We ran r²SCAN, with a core hole on Nb6Ni16Ge7 (Fm-3m) (element: Ni) and found that its average Ni 2p3/2 binding energy (core-hole method) is 852.64 eV and its largest Ni 2p3/2 core-level shift between any two sites is 0.06 eV. We ran r²SCAN, with a core hole on YNiAs (P-6m2) and found that its average Ni 2p3/2 binding energy (core-hole method) is 852.36 eV and its largest Ni 2p3/2 core-level shift between any two sites is 0.00 eV.